Calculated properties

When AuC2Cs (P4_2/mmc) is calculated with r²SCAN+D3(BJ), the cell volume is 232.9 Å³ and the number of formula units Z is 2.
When C15 HfZn2 is calculated with PBE, the cell volume is 396.9 Å³ and the number of formula units Z is 8.
We ran PBE on Fe4IrPb7 (Cm) and found that its cell volume (Z = 2) is 548.6 Å³.
We ran r2SCAN on CeF6Hg (Pmn2_1) and found that its cell volume is 209.1 Å³ and its number of formula units Z is 2.
When Zr2MoN3 (I4/mmm) is calculated with PBE, the cell volume (Z = 2) is 139.1 Å³.
We ran r²SCAN+rVV10 on Ge2SiTe3 (P3m1) and found that its cell volume is 158.4 Å³ and its number of formula units Z is 1.
We ran r2SCAN on Y2Pt5Ga4 (P-3m1) and found that its cell volume (11 atoms) is 203.3 Å³.
When AsMgNa (P4/nmm) is calculated with PBEsol, the cell volume is 136.4 Å³ and the number of formula units Z is 2.
When As4CaPb2Zn (I-4) is calculated with PBEsol, the cell volume is 475.8 Å³ and the number of atoms in the cell is 16.
When IrNb5 (C2/m) is calculated with PET-MAD-S 1.6 (machine-learned potential), the cell volume (Z = 2) is 208.6 Å³.
We ran r2SCAN on Ca2Ge4InLa2Sn (P2/m) and found that its cell volume (Z = 1) is 254.8 Å³.
We ran PET-MAD-S 1.6 (machine-learned potential) on AlB2-type B2Lu and found that its cell volume (Z = 1) is 33.08 Å³.
When Ni6BP2 (P-62m) is calculated with r2SCAN, the cell volume (Z = 1) is 89.73 Å³ and the volume per atom is 9.970 Å³.
We ran r2SCAN on As2Cl2PtZr (P2/m) and found that its cell volume (Z = 1) is 134.4 Å³ and its volume per atom is 22.40 Å³.
When HfSbSc (Cmcm) is calculated with r²SCAN+rVV10, the cell volume is 566.4 Å³, the number of formula units Z is 8 and the volume per atom is 23.60 Å³.
We ran PET-OMat-S (machine-learned potential) on As4Nb2PSb3Ta2 (Cm) and found that its cell volume (24 atoms) is 476.7 Å³ and its volume per atom is 19.86 Å³.